r²SCAN predicts that Ga1 Ge1 Ir2 Mn2 Ti2 (space group #115) has an average Bader charge of Ti of 1.36 e, an average Bader charge of Mn of 0.41 e, an average Bader charge of Ir of -1.71 e, an average Bader charge of Ga of 0.10 e and an average Bader charge of Ge of -0.23 e.
r²SCAN+rVV10 predicts that Al1 Ba1 O1 Sr2 (space group #123) has an average Bader charge of Ba of 1.07 e, an average Bader charge of Sr of 1.29 e, an average Bader charge of Al of -2.11 e and an average Bader charge of O of -1.54 e.
r²SCAN predicts that LaCu3Si2 (space group C2/m) has an average Bader charge of La of 1.48 e, an average Bader charge of Cu of -0.20 e and an average Bader charge of Si of -0.45 e.
r²SCAN predicts that Ta6Fe7 mu phase has an average Bader charge of Ta of 0.57 e and an average Bader charge of Fe of -0.49 e.
r²SCAN predicts that Co10 Cr1 Mn4 Si5 (space group #166) has an average Bader charge of Cr of 0.80 e, an average Bader charge of Mn of 0.62 e, an average Bader charge of Co of -0.39 e and an average Bader charge of Si of 0.12 e.
r²SCAN predicts that CaCu2 (space group P6/mmm) has an average Bader charge of Ca of 1.38 e and an average Bader charge of Cu of -0.69 e.
r²SCAN+rVV10 predicts that Y4CuTe3 (space group Cmmm) has an average Bader charge of Y of 1.64 e, an average Bader charge of Cu of -2.09 e and an average Bader charge of Te of -1.50 e.
r²SCAN+rVV10 gives Cd1 Cs6 O4 (space group #186) an average Bader charge of Cs of 0.75 e, an average Bader charge of Cd of 1.02 e and an average Bader charge of O of -1.38 e.
r²SCAN+U predicts that Co2 O12 S3 (space group #2) has an average Bader charge of Co of 1.91 e, an average Bader charge of S of 4.13 e and an average Bader charge of O of -1.35 e.
r²SCAN gives NbCo2B2 (space group I4/mmm) an average Bader charge of Nb of 1.60 e, an average Bader charge of Co of -0.18 e and an average Bader charge of B of -0.62 e.
r²SCAN gives Nb1 Pt2 V1 (space group #65) an average Bader charge of Nb of 1.17 e, an average Bader charge of V of 1.09 e and an average Bader charge of Pt of -1.13 e.
r²SCAN+rVV10 predicts that Cl9 Cs5 Nb2 S4 (space group #71) has an average Bader charge of Cs of 0.86 e, an average Bader charge of Nb of 1.91 e, an average Bader charge of S of -0.39 e and an average Bader charge of Cl of -0.73 e.
r²SCAN gives Ba4SrIr (space group C2/m) an average Bader charge of Ba of 0.65 e, an average Bader charge of Sr of -0.74 e and an average Bader charge of Ir of -1.84 e.
r²SCAN predicts that δ-LiAlO2 has an average Bader charge of Li of 0.89 e, an average Bader charge of Al of 2.59 e and an average Bader charge of O of -1.74 e.
r²SCAN predicts that N4 Pu1 Sr3 (space group #42) has an average Bader charge of Sr of 1.45 e, an average Bader charge of Pu of 2.02 e and an average Bader charge of N of -1.60 e.
r²SCAN+rVV10 predicts that P6 Sn2 Sr5 (space group #55) has an average Bader charge of Sr of 1.44 e, an average Bader charge of Sn of 0.80 e and an average Bader charge of P of -1.46 e.